First-principles data

Task: estimate the r2SCAN meta-GGA result for InCr5Se8 (space group C2/m).
Answer: M_tot 15.00 μB per formula unit